Simulation summary

P-type carriers in orthorhombic ZnPd2PtO6 (Cmmm, No. 65) was studied in r2SCAN + SOC (remark: The undoped crystal's own electrons and holes change the coefficient by 10 μV/K or more up to 10²⁰ per cm³ at 300 K, up to 10²¹ at 600 K and up to 10²¹ at 900 K, and the second set's often at heavier doping and lower temperature too. Those values hang on the overlap, and on giving electrons and holes the same relaxation time. r2SCAN can close a real gap), where its S at carrier concentration 1e+18 cm⁻³ and T = 300 K equals 78 uV/K, its S at carrier concentration 1e+19 cm⁻³ and T = 300 K equals 87 uV/K, its S at carrier concentration 1e+20 cm⁻³ and T = 300 K equals 147 uV/K and its S at carrier concentration 1e+21 cm⁻³ and T = 300 K equals 73 uV/K. Within HSE06 + SOC, p-type carriers in orthorhombic K2Se3 (Cmc21, No. 36) is found to have a S at carrier concentration 1e+18 cm⁻³ and T = 300 K of 648 uV/K, a S at carrier concentration 1e+19 cm⁻³ and T = 300 K of 450 uV/K, a S at carrier concentration 1e+20 cm⁻³ and T = 300 K of 254 uV/K and a S at carrier concentration 1e+21 cm⁻³ and T = 300 K of 81 uV/K. Holes in RbBe2(BO3)F2 (R-3c) was studied in r2SCAN + SOC, where its S at carrier concentration 1e+18 cm⁻³ and T = 300 K equals 716 uV/K, its S at carrier concentration 1e+19 cm⁻³ and T = 300 K equals 518 uV/K, its S at carrier concentration 1e+20 cm⁻³ and T = 300 K equals 321 uV/K and its S at carrier concentration 1e+21 cm⁻³ and T = 300 K equals 133 uV/K. P-type carriers in defect chalcopyrite HgAl2S4 was studied in HSE06 + SOC, where its S at carrier concentration 1e+18 cm⁻³ and T = 300 K equals 749 uV/K, its S at carrier concentration 1e+19 cm⁻³ and T = 300 K equals 551 uV/K, its S at carrier concentration 1e+20 cm⁻³ and T = 300 K equals 356 uV/K and its S at carrier concentration 1e+21 cm⁻³ and T = 300 K equals 174 uV/K. Within r2SCAN + SOC, holes in Zn4P6N12S (I-43m) is found to have a S at carrier concentration 1e+18 cm⁻³ and T = 300 K of 747 uV/K, a S at carrier concentration 1e+19 cm⁻³ and T = 300 K of 549 uV/K, a S at carrier concentration 1e+20 cm⁻³ and T = 300 K of 351 uV/K and a S at carrier concentration 1e+21 cm⁻³ and T = 300 K of 156 uV/K. P-type carriers in orthorhombic TaRhSi (Pnma, No. 62) was studied in r2SCAN + SOC (remark: The undoped crystal's own electrons and holes change the coefficient by 10 μV/K or more up to 10²¹ per cm³ at 300 K, up to 10²¹ at 600 K and up to 10²¹ at 900 K, and the second set's often at heavier doping and lower temperature too. Those values hang on the overlap, and on giving electrons and holes the same relaxation time. HSE06 gives these bands no gap), where its S at carrier concentration 1e+18 cm⁻³ and T = 300 K equals 12 uV/K, its S at carrier concentration 1e+19 cm⁻³ and T = 300 K equals 12 uV/K, its S at carrier concentration 1e+20 cm⁻³ and T = 300 K equals 13 uV/K and its S at carrier concentration 1e+21 cm⁻³ and T = 300 K equals 11 uV/K. Electrons in the conduction band of orthorhombic MoO3 (Pna21, No. 33) was studied in r2SCAN + SOC, where its S at carrier concentration 1e+18 cm⁻³ and T = 300 K equals -557 uV/K, its S at carrier concentration 1e+19 cm⁻³ and T = 300 K equals -363 uV/K, its S at carrier concentration 1e+20 cm⁻³ and T = 300 K equals -197 uV/K and its S at carrier concentration 1e+21 cm⁻³ and T = 300 K equals -71 uV/K. Electrons in BaAlSiH (P3m1) was studied in r2SCAN + SOC (remark: The undoped crystal's own electrons and holes change the coefficient by 10 μV/K or more up to 10¹⁸ per cm³ at 900 K, and the second set's often at heavier doping and lower temperature too. Those values hang on the gap, and on giving electrons and holes the same relaxation time. r2SCAN usually makes a gap too narrow. HSE06 gives these bands a gap of 1.18 eV), where its S at carrier concentration 1e+18 cm⁻³ and T = 300 K equals -554 uV/K, its S at carrier concentration 1e+19 cm⁻³ and T = 300 K equals -356 uV/K, its S at carrier concentration 1e+20 cm⁻³ and T = 300 K equals -165 uV/K and its S at carrier concentration 1e+21 cm⁻³ and T = 300 K equals -37 uV/K. Within HSE06 + SOC, electrons in the conduction band of tetragonal CdGa2SnAs4 (I-42m, No. 121) is found to have a S at carrier concentration 1e+18 cm⁻³ and T = 300 K of -124 uV/K and a S at carrier concentration 1e+19 cm⁻³ and T = 300 K of -39 uV/K. Within r2SCAN + SOC, p-type carriers in tetragonal In2MoO6 (P42/mnm, No. 136) (remark: The undoped crystal's own electrons and holes change the coefficient by 10 μV/K or more up to 10¹⁸ per cm³ at 900 K, and the second set's often at heavier doping and lower temperature too. Those values hang on the gap, and on giving electrons and holes the same relaxation time. r2SCAN usually makes a gap too narrow. HSE06 gives these bands a gap of 2.32 eV) is found to have a S at carrier concentration 1e+18 cm⁻³ and T = 300 K of 583 uV/K, a S at carrier concentration 1e+19 cm⁻³ and T = 300 K of 386 uV/K, a S at carrier concentration 1e+20 cm⁻³ and T = 300 K of 198 uV/K and a S at carrier concentration 1e+21 cm⁻³ and T = 300 K of 59 uV/K. Within r2SCAN + SOC, p-type carriers in rhombohedral Al2(CN2)3 (R-3c, No. 167) is found to have a S at carrier concentration 1e+18 cm⁻³ and T = 300 K of 706 uV/K, a S at carrier concentration 1e+19 cm⁻³ and T = 300 K of 508 uV/K, a S at carrier concentration 1e+20 cm⁻³ and T = 300 K of 313 uV/K and a S at carrier concentration 1e+21 cm⁻³ and T = 300 K of 137 uV/K. Electrons in the conduction band of rhombohedral CoSc7Cl12 (R-3, No. 148) was studied in r2SCAN + SOC (remark: The undoped crystal's own electrons and holes change the coefficient by 10 μV/K or more up to 10²⁰ per cm³ at 300 K, up to 10²¹ at 600 K and up to 10²¹ at 900 K, and the second set's often at heavier doping and lower temperature too. Those values, of which some even have their sign reversed, hang on the gap, and on giving electrons and holes the same relaxation time. r2SCAN usually makes a gap too narrow. HSE06 gives these bands a gap of 0.65 eV; The electrons are so heavy that they may hop rather than move in bands, which the calculation assumes), where its S at carrier concentration 1e+18 cm⁻³ and T = 300 K equals 337 uV/K, its S at carrier concentration 1e+19 cm⁻³ and T = 300 K equals 249 uV/K, its S at carrier concentration 1e+20 cm⁻³ and T = 300 K equals -257 uV/K and its S at carrier concentration 1e+21 cm⁻³ and T = 300 K equals -139 uV/K. Within HSE06 + SOC, electrons in the conduction band of orthorhombic Ba2CaWN4 (Fddd, No. 70) is found to have a S at carrier concentration 1e+18 cm⁻³ and T = 300 K of -567 uV/K, a S at carrier concentration 1e+19 cm⁻³ and T = 300 K of -372 uV/K, a S at carrier concentration 1e+20 cm⁻³ and T = 300 K of -192 uV/K and a S at carrier concentration 1e+21 cm⁻³ and T = 300 K of -67 uV/K. Within HSE06 + SOC, p-type carriers in monoclinic Ga2S3 (Cm, No. 8) is found to have a S at carrier concentration 1e+18 cm⁻³ and T = 300 K of 631 uV/K, a S at carrier concentration 1e+19 cm⁻³ and T = 300 K of 433 uV/K, a S at carrier concentration 1e+20 cm⁻³ and T = 300 K of 236 uV/K and a S at carrier concentration 1e+21 cm⁻³ and T = 300 K of 65 uV/K. Within HSE06 + SOC, electrons in Ag2Al2Se3S (C2) is found to have a S at carrier concentration 1e+18 cm⁻³ and T = 300 K of -280 uV/K, a S at carrier concentration 1e+19 cm⁻³ and T = 300 K of -111 uV/K and a S at carrier concentration 1e+20 cm⁻³ and T = 300 K of -29 uV/K. Within r2SCAN + SOC, electrons in the conduction band of monoclinic UO2(SeO3) (P21/m, No. 11) (remark: The electrons are so heavy that they may hop rather than move in bands, which the calculation assumes) is found to have a S at carrier concentration 1e+18 cm⁻³ and T = 300 K of -817 uV/K, a S at carrier concentration 1e+19 cm⁻³ and T = 300 K of -618 uV/K, a S at carrier concentration 1e+20 cm⁻³ and T = 300 K of -420 uV/K and a S at carrier concentration 1e+21 cm⁻³ and T = 300 K of -220 uV/K. Within r2SCAN + SOC, electrons in the conduction band of tetragonal AgCd2AlO4 (I-42m, No. 121) (remark: The undoped crystal's own electrons and holes change the coefficient by 10 μV/K or more up to 10¹⁸ per cm³ at 300 K, up to 10¹⁹ at 600 K and up to 10¹⁹ at 900 K, and the second set's often at heavier doping and lower temperature too. Those values hang on the gap, and on giving electrons and holes the same relaxation time. r2SCAN usually makes a gap too narrow. HSE06 gives these bands a gap of 1.34 eV) is found to have a S at carrier concentration 1e+18 cm⁻³ and T = 300 K of -295 uV/K, a S at carrier concentration 1e+19 cm⁻³ and T = 300 K of -131 uV/K and a S at carrier concentration 1e+20 cm⁻³ and T = 300 K of -37 uV/K. Electrons in the conduction band of ABW-type RbAlSiO4 was studied in HSE06 + SOC, where its S at carrier concentration 1e+18 cm⁻³ and T = 300 K equals -394 uV/K, its S at carrier concentration 1e+19 cm⁻³ and T = 300 K equals -204 uV/K and its S at carrier concentration 1e+20 cm⁻³ and T = 300 K equals -63 uV/K. Electrons in the conduction band of trigonal Ba3Si6O9N4 (P3, No. 143) was studied in HSE06 + SOC, where its S at carrier concentration 1e+18 cm⁻³ and T = 300 K equals -386 uV/K, its S at carrier concentration 1e+19 cm⁻³ and T = 300 K equals -198 uV/K and its S at carrier concentration 1e+20 cm⁻³ and T = 300 K equals -62 uV/K. Holes in BaPdTe (I41md) was studied in r2SCAN + SOC (remark: The undoped crystal's own electrons and holes change the coefficient by 10 μV/K or more up to 10¹⁸ per cm³ at 600 K and up to 10¹⁹ at 900 K, and the second set's often at heavier doping and lower temperature too. Those values hang on the gap, and on giving electrons and holes the same relaxation time. r2SCAN usually makes a gap too narrow. HSE06 gives these bands a gap of 1.08 eV), where its S at carrier concentration 1e+18 cm⁻³ and T = 300 K equals 552 uV/K, its S at carrier concentration 1e+19 cm⁻³ and T = 300 K equals 355 uV/K, its S at carrier concentration 1e+20 cm⁻³ and T = 300 K equals 170 uV/K and its S at carrier concentration 1e+21 cm⁻³ and T = 300 K equals 55 uV/K. Within HSE06 + SOC, electrons in Cu2CdGeSe2S2 (Fmm2) is found to have a S at carrier concentration 1e+18 cm⁻³ and T = 300 K of -248 uV/K, a S at carrier concentration 1e+19 cm⁻³ and T = 300 K of -93 uV/K and a S at carrier concentration 1e+20 cm⁻³ and T = 300 K of -27 uV/K. Within r2SCAN + SOC, p-type carriers in hexagonal KSnSb (P63mc, No. 186) (remark: The undoped crystal's own electrons and holes change the coefficient by 10 μV/K or more up to 10¹⁸ per cm³ at 600 K and up to 10¹⁹ at 900 K, and the second set's often at heavier doping and lower temperature too. Those values, of which some even have their sign reversed, hang on the gap, and on giving electrons and holes the same relaxation time. r2SCAN usually makes a gap too narrow. HSE06 gives these bands a gap of 0.64 eV) is found to have a S at carrier concentration 1e+18 cm⁻³ and T = 300 K of 356 uV/K, a S at carrier concentration 1e+19 cm⁻³ and T = 300 K of 172 uV/K and a S at carrier concentration 1e+20 cm⁻³ and T = 300 K of 64 uV/K. Electrons in MgAl2Te3Se (P1) was studied in r2SCAN + SOC, where its S at carrier concentration 1e+18 cm⁻³ and T = 300 K equals -405 uV/K, its S at carrier concentration 1e+19 cm⁻³ and T = 300 K equals -218 uV/K, its S at carrier concentration 1e+20 cm⁻³ and T = 300 K equals -102 uV/K and its S at carrier concentration 1e+21 cm⁻³ and T = 300 K equals -46 uV/K. Within HSE06 + SOC, p-type carriers in quartz-type BPO4 (P3121, No. 152) is found to have a S at carrier concentration 1e+18 cm⁻³ and T = 300 K of 750 uV/K, a S at carrier concentration 1e+19 cm⁻³ and T = 300 K of 552 uV/K, a S at carrier concentration 1e+20 cm⁻³ and T = 300 K of 357 uV/K and a S at carrier concentration 1e+21 cm⁻³ and T = 300 K of 179 uV/K. Within HSE06 + SOC, electrons in the conduction band of tetragonal BaAuTeF (P4/nmm, No. 129) is found to have a S at carrier concentration 1e+18 cm⁻³ and T = 300 K of -410 uV/K, a S at carrier concentration 1e+19 cm⁻³ and T = 300 K of -220 uV/K and a S at carrier concentration 1e+20 cm⁻³ and T = 300 K of -75 uV/K. P-type carriers in cubic Ca2NF (Fd-3m, No. 227) was studied in r2SCAN + SOC (remark: The holes are so heavy that they may hop rather than move in bands, which the calculation assumes), where its S at carrier concentration 1e+18 cm⁻³ and T = 300 K equals 858 uV/K, its S at carrier concentration 1e+19 cm⁻³ and T = 300 K equals 660 uV/K, its S at carrier concentration 1e+20 cm⁻³ and T = 300 K equals 461 uV/K and its S at carrier concentration 1e+21 cm⁻³ and T = 300 K equals 264 uV/K. Within HSE06 + SOC, p-type carriers in ilmenite-type CdGeO3 is found to have a S at carrier concentration 1e+18 cm⁻³ and T = 300 K of 805 uV/K, a S at carrier concentration 1e+19 cm⁻³ and T = 300 K of 607 uV/K, a S at carrier concentration 1e+20 cm⁻³ and T = 300 K of 409 uV/K and a S at carrier concentration 1e+21 cm⁻³ and T = 300 K of 219 uV/K. P-type carriers in rhombohedral BiInO3 (R3c, No. 161) was studied in HSE06 + SOC, where its S at carrier concentration 1e+18 cm⁻³ and T = 300 K equals 768 uV/K, its S at carrier concentration 1e+19 cm⁻³ and T = 300 K equals 570 uV/K, its S at carrier concentration 1e+20 cm⁻³ and T = 300 K equals 372 uV/K and its S at carrier concentration 1e+21 cm⁻³ and T = 300 K equals 175 uV/K. Electrons in the conduction band of monoclinic AgGe2As3 (Cc, No. 9) was studied in HSE06 + SOC, where its S at carrier concentration 1e+18 cm⁻³ and T = 300 K equals 31 uV/K, its S at carrier concentration 1e+19 cm⁻³ and T = 300 K equals 9 uV/K and its S at carrier concentration 1e+20 cm⁻³ and T = 300 K equals -56 uV/K. P-type carriers in monoclinic La2Be2O5 (C2/c, No. 15) was studied in r2SCAN + SOC, where its S at carrier concentration 1e+18 cm⁻³ and T = 300 K equals 604 uV/K, its S at carrier concentration 1e+19 cm⁻³ and T = 300 K equals 408 uV/K, its S at carrier concentration 1e+20 cm⁻³ and T = 300 K equals 223 uV/K and its S at carrier concentration 1e+21 cm⁻³ and T = 300 K equals 89 uV/K. Within HSE06 + SOC, electrons in Ca5Al2P6 (Pbam) is found to have a S at carrier concentration 1e+18 cm⁻³ and T = 300 K of -463 uV/K, a S at carrier concentration 1e+19 cm⁻³ and T = 300 K of -270 uV/K, a S at carrier concentration 1e+20 cm⁻³ and T = 300 K of -114 uV/K and a S at carrier concentration 1e+21 cm⁻³ and T = 300 K of -11 uV/K. P-type carriers in hexagonal RbSnIO6 (P6322, No. 182) was studied in HSE06 + SOC (remark: The holes are so heavy that they may hop rather than move in bands, which the calculation assumes), where its S at carrier concentration 1e+18 cm⁻³ and T = 300 K equals 714 uV/K, its S at carrier concentration 1e+19 cm⁻³ and T = 300 K equals 516 uV/K, its S at carrier concentration 1e+20 cm⁻³ and T = 300 K equals 320 uV/K and its S at carrier concentration 1e+21 cm⁻³ and T = 300 K equals 137 uV/K.